Calculated properties

r²SCAN+rVV10 predicts that AsInY$_{2}$ (space group Cmcm) has a ρλ along the worst axis of 76.8 ×10⁻¹⁶ Ω m².